Calculated properties

Q: What does r²SCAN give for Ga4Rh2CoSc (space group R-3m, No. 166)?
A: The G-modulus is 49.0 GPa, the Young's modulus is 130 GPa, the Poisson's ratio is 0.33, the volumetric mass density is 8.20 g/cc, the bulk modulus −V(∂P/∂V) is 116 GPa and the universal anisotropy index A^U is 2.6.

Q: What does r²SCAN give for Fe2Dy2Si2C (space group C2/m, No. 12)?
A: The G-modulus is 79.4 GPa, the Young's modulus is 192 GPa, the Poisson's ratio is 0.21, the volumetric mass density is 7.70 g/cc, the bulk modulus −V(∂P/∂V) is 109 GPa and the universal anisotropy index A^U is 0.44.